With DFT-r2SCAN, we obtain for Zn₃Sc₄Si [R3̄m] an ε_2^inter(0.5 eV) of 19, an ε_2^inter(0.75 eV) of 20, an ε_2^inter(1 eV) of 16, an ε_2^inter(1.25 eV) of 27, an ε_2^inter(1.5 eV) of 26 and an ε_2^inter(2 eV) of 20. With DFT-r2SCAN, we obtain for Sn₄Cu₂Ba₃ [C2/m] an ε_2^inter(3 eV) of 11 and an ε_2^inter(5 eV) of 6.6. Calculations on ZrSeCl [Pmmn] with r²SCAN+rVV10 yield an ε_2^inter(3 eV) of 4.8 and an ε_2^inter(5 eV) of 4.2. With DFT-r2SCAN, we obtain for PdNiSrAs₂ [P4/nmm] an ε_2^inter(3 eV) of 5.6 and an ε_2^inter(5 eV) of 7.2. Calculations on Zn₅NiLa₆ [Immm] with DFT-r2SCAN yield an ε_2^inter(3 eV) of 9.2 and an ε_2^inter(5 eV) of 6.9. With DFT-r2SCAN, we obtain for Al₈Fe₄Gd [I4/mmm] an ε_2^inter(3 eV) of 15 and an ε_2^inter(5 eV) of 12. Calculations on Fe2Pd [Fd-3m] with DFT-r2SCAN yield an ε_2^inter(3 eV) of 21 and an ε_2^inter(5 eV) of 6.3. Calculations on Zr6IrPd [I4/mmm] with DFT-r2SCAN yield an ε_2^inter(3 eV) of 13 and an ε_2^inter(5 eV) of 10. With DFT-r2SCAN, we obtain for InCu₂La₃ [P4/mmm] an ε_2^inter(0.5 eV) of 63, an ε_2^inter(0.75 eV) of 35, an ε_2^inter(1 eV) of 25, an ε_2^inter(1.25 eV) of 26, an ε_2^inter(1.5 eV) of 22 and an ε_2^inter(2 eV) of 19. Calculations on ZnSr₂P [Amm2] with r²SCAN+rVV10 yield an ε_2^inter(3 eV) of 7.6 and an ε_2^inter(5 eV) of 5.5. With DFT-r2SCAN, we obtain for AlNiCoHf [F4̄3m] an ε_2^inter(0.5 eV) of 8.7, an ε_2^inter(0.75 eV) of 12, an ε_2^inter(1 eV) of 15, an ε_2^inter(1.25 eV) of 16, an ε_2^inter(1.5 eV) of 16 and an ε_2^inter(2 eV) of 29. Calculations on Pd₇MgAs₂Te₂ [I4/mmm] with DFT-r2SCAN yield an ε_2^inter(0.5 eV) of 81, an ε_2^inter(0.75 eV) of 43, an ε_2^inter(1 eV) of 44, an ε_2^inter(1.25 eV) of 40, an ε_2^inter(1.5 eV) of 28 and an ε_2^inter(2 eV) of 21.